r2SCAN predicts that SrEr2O4(100) (Pnma, orthorhombic) (a half-occupied layer of Sr termination above O, from the bulk band edges) (remark: 4f levels left out) has a surface electron affinity of -0.60 eV.
HSE06 gives the (110) surface of Ge2O3F2 (P-1) (ending in half a plane of F over GeF, from the bulk band edges) a surface electron affinity of 5.32 eV.
r²SCAN+U gives double perovskite Ba2CoWO6(100) (O termination above 2 Ba, from the bulk band edges) a surface electron affinity of 0.94 eV.
HSE06 predicts that Ba3CrO5(101) (I4/mcm, tetragonal) (a half-occupied layer of O termination above O and Ba, from the bulk band edges) has a surface electron affinity of 1.42 eV.